{"compound": "C20H12N4NiS8", "space_group": "P-1", "method": "r2SCAN+rVV10", "ΔEf [eV atom⁻¹]": 0.14}
{"compound": "TaNiP", "space_group": "P-6m2", "system": "on the lattice of HfNiP", "method": "PBEsol", "calculated bandgap energy [eV]": 0.00}
{"compound": "Ca4LaO(BO3)3", "space_group": "Cm", "system": "O_i", "method": "r2SCAN with HSE06 band edges", "unpaired-electron count n_unp at a net charge of +1": 1, "unpaired-electron count n_unp at a net charge of 0": 0.00, "unpaired-electron count n_unp at a net charge of -2": 0.00}
{"compound": "U3Sb4", "space_group": "I-43d", "system": "ε_biax = +1.6% in the (111) plane", "method": "PBEsol", "a [angstrom]": 9.008, "density [g/cm³]": 10.92, "avg. NN distance rNN [angstrom]": 3.062, "minimum distance from U to its nearest neighbors [angstrom]": 3.059, "distance from U to its farthest first-shell neighbor [angstrom]": 3.191, "strain perpendicular to the (111) plane [%]": -1.413, "experiment": "unstrained U3Sb4 (Th3P4 type, I-43d): a = 9.112 Å"}
{"compound": "Sr2Fe2OSe2F2(101) slab", "space_group": "I4/mmm", "system": "outermost layer Sr, subsurface F and, on the other side, outermost layer FeO, subsurface Sr", "method": "r2SCAN", "surface energy γ̄ (mean of top and bottom surfaces) [J/m2]": 0.82, "energy of the lowest unoccupied surface state below the CBM [eV]": 0.29, "average isotropic surface stress (positive = tensile) [N/m]": 0.8}
{"compound": "CuInHfS4", "space_group": "Imma", "system": "Nb_Hf", "method": "r2SCAN with HSE06 band edges", "zero-phonon energy for hole capture at a centre of charge 0 [eV]": 0.88, "relaxation energy for hole capture in charge state 0 [eV]": 0.20, "mean energy of the phonons coupled to hole capture by a centre of charge 0 [meV]": 32, "lower bound on the HR factor for hole capture at charge 0": 6.2, "classical barrier height Eb for nonradiative h⁺ capture at q = 0 [eV]": 0.58, "emission maximum assuming radiative hole capture by a center of charge 0 [eV]": 0.68}
{"compound": "Ag6SeF12", "space_group": "R-3", "method": "r2SCAN", "Ag 4d orbital occupancy per atom": 9.7, "occupied Ag 4d band centre relative to EF [eV]": -1.72, "Se 4p orbital occupancy per atom": 1.7, "occupied Se 4p band centre relative to EF [eV]": -7.67, "F 2p orbital occupancy per atom": 5.6, "occupied F 2p band centre relative to EF [eV]": -4.41}
{"compound": "C7H12N2O3", "space_group": "P-1", "method": "r2SCAN+rVV10", "electron density-of-states effective mass [m0]": 4.8, "NC (300 K) [per cm³]": 2.7e+20, "CB1–CB2 separation [eV]": 0.10, "hole density-of-states effective mass [m0]": 23, "NV (300 K) [per cm³]": 2.8e+21, "energy separation between the two highest valence bands [eV]": 0.53}
{"compound": "MgSn2Bi", "space_group": "P21/m", "method": "r2SCAN+rVV10", "principal component of the electric field gradient at the magnesium site [×10²¹ V/m²]": -0.53, "EFG asymmetry parameter η at the Mg site": 0.84, "magnitude of e²qQ/h at the Mg site [MHz]": 2.54, "highest Mg NQR frequency [MHz]": 0.688, "principal component of the electric field gradient at the bismuth site [×10²¹ V/m²]": 55.3, "EFG asymmetry parameter η at the Bi site": 0.55}
{"compound": "Eu2Zn2As3", "space_group": "C2/m", "method": "r2SCAN", "bulk resistivity times mean free path along the axis where the product is largest [×10⁻¹⁶ Ω m²]": 293, "transport spin polarization [%]": 24}
{"compound": "LiNp5S8", "space_group": "P1", "method": "r2SCAN", "closest Li–S contact distance [angstrom]": 2.75, "closest Np–S contact distance [angstrom]": 2.80}
{"compound": "RbPdO6Br", "space_group": "P312", "method": "mBEEF", "remark": "doubtful", "harmonic mean of the directional hole effective masses [m0]": 4.210}